First-principles data

Q: What does DFT (r2SCAN) give for Au1 Li2 P1 S4 (space group P1, No. 1)?
A: The volume per atom is 20.3 Å³ per atom.

Q: What does optB88-vdW give for alpha-scandium?
A: The electronic density of states near the Fermi level (within about 0.2 eV) is 1.967 states/eV per atom and the average Fermi velocity is 2.352 10⁵ m/s.

Q: What does Boltzmann equation in PET-OMat, on a structure that the potential relaxed and DFT didn't give for Li₂UO₄ (lithium monouranate) (space group Pbam, No. 55) (temperature: 300)?
A: The coherence (tunnelling) conductivity normalised to total κ_L at 300 K (BTE, MLIP force constants) is 4 %, the relative contribution of four-phonon processes to the scattering of heat-carrying modes at 300 K, from the Boltzmann transport equation with a machine-learned potential is 4 % and the Λ_50 at 300 K (phonon BTE, MLIP) is 35.4 nm.

Q: What does r2SCAN+rVV10 give for the barium cobalt selenide BaCo₂Se₃ (space group Cmcm, No. 63)?
A: The largest atom-resolved magnetic moment is 2.08 Bohr magnetons, the magnetisation μ_0M is 0.00 T and the ferromagnetic stabilization energy relative to the lowest competing magnetic order is -88 meV per magnetic atom.

Task: estimate the DFT (r2SCAN) result for As1 K1 S2 Sc2 (space group P3̄m1, No. 164).
Answer: crystallographic density D_x 3.32 g/cm3 and E_hull (compound itself excluded from the hull) 8 meV/atom

Task: estimate the VASP (PBE) result for silicon in germanium (001) strained by +3% and exposed to iodine at Δμ = −0.05 eV.
Answer: surface formation energy 0.349 J/m2, surface-clearing potential -0.610 eV, chemical-potential margin to the nearest phase boundary 0.44 eV and ΔE (segregation) -0.101 eV

Task: estimate the DFT (PBEsol) result for the lithium beryllium oxide Li₂Be₂O₃ (space group C2/m, No. 12).
Answer: volume per atom 8.0 Å³ per atom

Task: estimate the PET-OMAD-S (machine-learned potential) result for ordered Mg₀.₅Zn₀.₅O (space group P4/mmm, No. 123).
Answer: transverse wave speed c_T in a polycrystalline solid 4.353 km s⁻¹ and θ_D^el 679.0 K

Q: What does DFT (r2SCAN) give for Ge1 O7 Zr3 (space group R3m, No. 160)?
A: The static dielectric constant ε_0 is 21.9.

Q: What does a learned potential, quasi-harmonic to first order, on a structure that the potential relaxed and DFT didn't give for TbHg₃ intermetallic (space group P6₃/mmc, No. 194)?
A: The MLIP-predicted CLTE at T = 300 K, averaged over the three axes is 19.8 ×10⁻⁶ K⁻¹, the MLIP-predicted mode-averaged Gruneisen parameter at T = 300 K is 2.49, the (∂P/∂T)_V at 300 K from a machine-learned interatomic potential is 4.52 MPa/K, the a-axis CTE at 300 K (MLIP) is 17.7 ×10⁻⁶ K⁻¹, the coefficient of thermal expansion in the b direction at 300 K calculated with a machine learning interatomic potential is 17.7 ×10⁻⁶ K⁻¹ and the axial thermal expansivity (1/c)(dc/dT) at 300 K from an ML potential is 23.9 ×10⁻⁶ K⁻¹.

Q: What does Boltzmann equation in PET-MAD, on a structure that the potential relaxed and DFT didn't give for CaSc2S4 (space group P-31m) (temperature: 300)?
A: The coherence (tunnelling) conductivity normalised to total κ_L at 300 K (BTE, MLIP force constants) is 8 %, the relative contribution of four-phonon processes to the scattering of heat-carrying modes at 300 K, from the Boltzmann transport equation with a machine-learned potential is 4 % and the Λ_50 at 300 K (phonon BTE, MLIP) is 28.4 nm.

Q: What does DFT (PBEsol) give for the strontium hafnium lead oxide Sr₂HfPbO₆ (space group P4/mmm, No. 123) (remark: doubtful)?
A: The one-third of the trace of the high-frequency dielectric tensor is 4.981 and the isotropically averaged refractive index n(λ → ∞) is 2.232.

Task: estimate the DFT (PBEsol) result for zinc blende carborundum.
Answer: bulk modulus K 222 GPa
Experiment gives SiC (F-43m) a bulk modulus of 224 GPa (β (cubic)).

Q: What does PET-OMat-S (machine-learned potential) give for 2H-metallic silver?
A: The Hill shear modulus is 24.65 GPa, the polycrystalline Young's modulus (Hill) is 67.56 GPa, the total energy with respect to the face-centered cubic phase is -0.38 meV/atom, the VRH Poisson's ratio is 0.371, the aggregate compressional wave velocity V_P is 3.456 km s⁻¹ and the transverse wave speed c_T in a polycrystalline solid is 1.567 km s⁻¹.
Experiment gives Ag (Fm-3m) a Young's modulus of 81 GPa, a longitudinal speed of sound of 3660 m/s, or 3.66 km/s and a transverse speed of sound of 1.61 km/s (isotropic). Experiment gives Ag (fcc, Fm-3m) a shear modulus of 30.3 GPa and a Poisson's ratio of 0.37.

Q: What does r2SCAN+rVV10 give for the lanthanum hafnium antimonide La₃HfSb₅ (space group P6₃/mcm, No. 193) (nonmagnetic calculation)?
A: The ΔH_f is -1.22 eV/atom.

Task: estimate the HSE06@PBE result for the lithium calcium lead oxide Li₂CaPbO₄ (space group I4̄2m, No. 121).
Answer: computed bandgap energy 3.12 eV

Q: What does DFT (r2SCAN) give for the europium zinc silicide Eu₂ZnSi₃ (space group P6/mmm, No. 191)?
A: The crystallographic density D_x is 5.88 g/cm3, the E_hull (compound itself excluded from the hull) is -32 meV/atom, the crystal binding energy relative to isolated atoms is 3.91 eV/atom and the N(E_F) is 0.54 per eV per atom.

Task: estimate the G₀W₀@r2SCAN result for ordered In₀.₂₅Ga₀.₇₅Se (space group R3m, No. 160) (start: r²SCAN).
Answer: smallest direct energy gap from single-shot GW with r²SCAN orbitals and eigenvalues 1.92 eV and E_g,dir − E_g (G0W0 on r2SCAN) 0.00 eV

Q: What does DFT (r2SCAN) give for Al (space group Fm-3m) (+1% biaxial strain in the (110) plane) (remark: doubtful: the k-mesh, or the interpolation on it, may be too coarse)?
A: The energy relative to the unstrained structure is 1.776 meV/atom and the mean biaxial stress (tension positive) is 1.966 GPa.

Task: estimate the r2SCAN+U result for CsCoO2 (space group Cmce).
Answer: crystallographic density D_x 4.81 g/cm3 and E_hull (compound itself excluded from the hull) -32 meV/atom

Q: What does DFT (PBE) give for Ce₃Ga₁₁ intermetallic (space group Immm, No. 71)?
A: The crystallographic density D_x is 7.00 g/cm3, the E_hull (compound itself excluded from the hull) is 21 meV/atom, the crystal binding energy relative to isolated atoms is 3.45 eV/atom and the N(E_F) is 1.49 per eV per atom.

Task: estimate the PET-OMAD-S (machine-learned potential) result for ordered In₀.₇₅Al₀.₂₅P (space group P4̄m2, No. 115).
Answer: bulk modulus K 70 GPa

Task: estimate the DFT (PBE) result for BN (boron nitride) (space group F4̄3m, No. 216) (-1.5% isotropic strain within the (001) plane).
Answer: lowest optical phonon frequency at Γ (imaginary shown as negative) 1079 1/cm

Task: estimate the vdW-DF-cx result for RhTeBr (space group P-3m1).
Answer: crystallographic density D_x 7.17 g/cm3, E_hull (compound itself excluded from the hull) -12 meV/atom and N(E_F) 0.17 per eV per atom

Q: What does DFT (r2SCAN) give for the lithium platinum phosphide Li₂PtP (space group P6₃/mmc, No. 194)?
A: The volume per atom is 14.4 Å³ per atom.

Q: What does hybrid DFT (HSE06) give for α-cobalt diiodide (space group P3̄m1, No. 164)?
A: The computed bandgap energy is 2.75 eV.

Q: What does DFT (PBE) give for antiperovskite Fe₃AlC?
A: The largest atom-resolved magnetic moment is 1.02 Bohr magnetons, the magnetisation μ_0M is 0.68 T, the modulus of the electron spin polarization P(E_F) is 79 % and the ferromagnetic stabilization energy relative to the lowest competing magnetic order is 13 meV per magnetic atom.

Task: estimate the DD-r2SCANH with spin-orbit coupling result for matlockite-type lead bromide fluoride.
Answer: computed bandgap energy 3.84 eV

Q: What does r2SCAN+rVV10 give for the indium niobium sulfide InNb₆S₈ (space group P3̄, No. 147)?
A: The charge-current spin polarization P_j (majority spin positive) is 0.0 %, the root-mean-square Fermi speed ⟨v_F²⟩^(1/2) is 4.98 10⁵ m/s, the minimum plasma energy ħω_p over all directions is 0.61 eV, the product of bulk resistivity and electron mean free path is 38.0 10⁻¹⁶ Ω m², the ρλ along the best axis is 13.3 10⁻¹⁶ Ω m² and the resistivity times electron mean free path along the axis where the product is largest is 552.5 10⁻¹⁶ Ω m².

Task: estimate the r2SCAN+rVV10 result for BaY2Se4 (space group Pnma).
Answer: net magnetic moment μ 0.00 Bohr magnetons per atom

Task: estimate the HSE06@PBE result for HfSiO₄ (hafnium(IV) silicate) (space group Cmmm, No. 65) ([010]–[100] shear strain: +1.5%).
Answer: computed smallest direct gap 3.783 eV

Task: estimate the DFT (r2SCAN) result for L12 PdAu₃ (space group Pm3̄m, No. 221).
Answer: net magnetic moment μ 0.00 Bohr magnetons per atom